DFT results

With r²SCAN, harmonic, we obtain for CdRuO<sub>4</sub> (No. 13) a lowest optical phonon at Γ (negative if imaginary) by r2SCAN of 59 cm⁻¹, a highest phonon at Γ without the LO shift by r2SCAN of 789 cm⁻¹, a lowest phonon among the waves that double the cell (negative if imaginary) by r2SCAN of -94 cm⁻¹, a most imaginary phonon (negative, or 0 if there is none) by r2SCAN of -94 cm⁻¹ and a top of the phonon spectrum by r2SCAN of 818 cm⁻¹.